DFT results

1. trigonal AlGa₃P₂Sb₂ (P3m1, trigonal): hybrid DFT (HSE06) cell volume V 195.9 Å³, number of formula units Z 1, volume per atom 24.48 Å³
2. hexagonal Rh₃LaB₂ (P6/mmm, hexagonal): DFT (r2SCAN) unit cell volume (6 atoms) 81.98 Å³, volume per atom 13.66 Å³
3. SrCd2O3 (P-3m1): WC conventional cell volume 84.19 Å³, number of formula units Z 1
4. A15 SnNb₃: optB86b-vdW volume of the conventional unit cell (8 atoms) 147.5 Å³
5. tetragonal VLi₃S₄ (I-42m, tetragonal): DFT (r2SCAN) cell volume V 328.8 Å³, number of atoms in the cell 16
6. triclinic Ga₃InK₄S₈ (P1, triclinic): DFT (r2SCAN) unit cell volume 421.9 Å³, number of formula units Z 1
7. AlGaPAs (Pmm2): vdW-DF2 volume of the conventional unit cell 95.96 Å³, number of formula units Z 1, volume per atom 23.99 Å³
8. rock-salt ZrN: AM05 unit-cell volume 94.19 Å³, number of formula units Z 4, volume per atom 11.77 Å³
9. cubic Si₄GeC₃ (P-43m, cubic): DFT (PBEsol) cell volume 100.8 Å³, number of atoms in the cell 8
10. rhombohedral IrO₃ (R-3c, rhombohedral): r2SCAN+D3(BJ)-ATM volume of the conventional unit cell (hexagonal axes) 253.5 Å³, number of atoms in the cell 24
11. tetragonal Au₃Ag₂ (P4/m, tetragonal): DFT (PBEsol) cell volume V 168.2 Å³, number of atoms in the cell 10
12. tetragonal FeTi₂H₂ (I4/mmm, tetragonal): DFT (PBE) unit cell volume (10 atoms) 95.00 Å³
13. monoclinic C₃ClN (P2₁/m, monoclinic): r2SCAN+D3(BJ) volume of the conventional unit cell (10 atoms) 173.2 Å³
14. trigonal Ta₂GaAu₂Se₄ (P3m1, trigonal): r2SCAN+rVV10 unit-cell volume (Z = 1) 187.4 Å³
15. hexagonal Hf₆Sr₂BaN₉ (P6₃/mmc, hexagonal): DFT (r2SCAN) cell volume V 487.4 Å³, number of formula units Z 2, volume per atom 13.54 Å³
16. triclinic LiGaPO₄F (P-1, triclinic): DFT (r2SCAN) unit-cell volume (Z = 2) 166.6 Å³
17. HfCrB4 (Pbam): DFT (r2SCAN) unit cell volume 213.4 Å³, number of formula units Z 4, volume per atom 8.890 Å³
18. tetragonal KCsH₂Br₄ (I422, tetragonal): HSE12s cell volume V 521.8 Å³, number of atoms in the cell 16, volume per atom 32.61 Å³
19. monoclinic In₂ZnS₂Se₂ (C2, monoclinic): hybrid DFT (HSE06) conventional cell volume 366.3 Å³, number of atoms in the cell 14
20. monoclinic MoCaB₃ (P2₁/m, monoclinic): DFT (r2SCAN) conventional cell volume (Z = 2) 115.1 Å³
21. zinc-blende MnTe: r2SCAN+rVV10 unit cell volume (Z = 4) 246.8 Å³, volume per atom 30.85 Å³
22. rhombohedral InSbGeTe₄ (R3m, rhombohedral): rVV10 cell volume V (hexagonal axes, 21 atoms) 668.4 Å³
23. CsCl-type RhMn: HSEsol unit cell volume 27.84 Å³, number of atoms in the cell 2
24. hexagonal CuBaSi₂As₃ (P-62m, hexagonal): DFT (r2SCAN) volume of the unit cell 360.2 Å³, number of atoms in the cell 14, volume per atom 25.73 Å³